r2SCAN meta-GGA gives tetragonal MgAl3SnN5 (No. 82) an electron Fröhlich coupling constant α of 0.59, an Eb of the large electron polaron of 56.7 meV, a large-polaron mass m_pol (electrons) of 0.306 m_0, a high-frequency dielectric constant ε∞ used in the polaron model of 4.84, a static dielectric constant ε0 in the Fröhlich polaron model of 8.8 and a mean LO-phonon energy ELO of 95 meV.